First-principles data

At the r²SCAN+rVV10 level, CdSiO3 [Pmma] shows a volume of the conventional unit cell (10 atoms) of 123.4 Å³ and a volume per atom of 12.34 Å³.

According to AM05, GeSe2 [I41/amd] has a unit-cell volume (Z = 4) of 251.7 Å³ and a volume per atom of 20.97 Å³.

At the GGA-PBE level, TiTaCoAl3 [Amm2] shows a unit cell volume of 181.4 Å³, a number of atoms in the cell of 12 and a volume per atom of 15.12 Å³.

At the r²SCAN level, AgAlTe2 [Pmn21] shows a volume of the conventional unit cell of 248.0 Å³ and a number of formula units Z of 2.

According to r²SCAN+rVV10, Ti2O3(SO4) [C2] has a volume of the unit cell of 217.2 Å³ and a number of atoms in the cell of 20.

According to GGA-PBEsol, MgZn4Se4Te [C2] (remark: doubtful: it relaxed to a cell whose proportions differ from the given one's by over 8%) has a conventional cell volume of 482.9 Å³ and a number of formula units Z of 2.

According to GGA-PBEsol, YAlF6 [Fm-3m] has a unit cell volume of 501.2 Å³ and a number of atoms in the cell of 32.

According to GGA-PBE, Fe3Pd4Ni2Si3 [P-3m1] has a volume of the unit cell (12 atoms) of 157.0 Å³ and a volume per atom of 13.08 Å³.

According to EAM (force field), PtAu [P4/nmm] has a unit cell volume (4 atoms) of 68.20 Å³.

According to SevenNet-l3i5 (machine-learned potential), NiWMoAl [F-43m] has a cell volume V (Z = 4) of 230.0 Å³.

According to r²SCAN, CaU2O6 [Immm] has a cell volume V of 231.1 Å³, a number of formula units Z of 2 and a volume per atom of 12.84 Å³.

At the RPBE level, Sc2Al [P63/mmc] shows a conventional cell volume (Z = 2) of 131.9 Å³.

At the r²SCAN level, SrNiO3 [Pm-3m] shows a unit cell volume (Z = 1) of 54.75 Å³.

At the optB88-vdW level, TiO2-II shows a unit cell volume (12 atoms) of 125.1 Å³ and a volume per atom of 10.42 Å³.

According to r²SCAN, BaZnBi2 [I4/mmm] has a unit cell volume (16 atoms) of 518.2 Å³ and a volume per atom of 32.39 Å³.

According to GGA-PBEsol, stannite Cu2MnSnSe4 [I-42m] has a conventional cell volume (Z = 2) of 366.6 Å³ and a volume per atom of 22.91 Å³.

According to r²SCAN, V2H [P42/mnm] has a unit cell volume (Z = 2) of 57.54 Å³ and a volume per atom of 9.590 Å³.

At the GGA-PBEsol level, In3AlGa2As3Sb3 [P31m] shows a conventional cell volume (12 atoms) of 342.2 Å³.

At the GGA-PBE level, Pt3Ni5Si8 [Cm] shows a unit cell volume (32 atoms) of 430.6 Å³.

According to GGA-PBE, MnB2 [P6/mmm] (remark: not the ground state) has a conventional cell volume of 22.73 Å³, a number of atoms in the cell of 3 and a volume per atom of 7.576 Å³.

According to r²SCAN, LuIn3O6 [P-3] has a unit cell volume of 777.6 Å³, a number of atoms in the cell of 60 and a volume per atom of 12.96 Å³.

At the GGA-PBEsol level, Fe2P-type Pt2Ge shows a volume of the conventional unit cell (Z = 3) of 136.3 Å³.

At the GGA-PBEsol level, Sr3RuFe2Se9 [P-3m1] (remark: doubtful) shows a volume of the conventional unit cell of 343.1 Å³ and a number of atoms in the cell of 15.

At the LDA level, Mg2Pb [Fm-3m] shows a unit cell volume (12 atoms) of 306.8 Å³.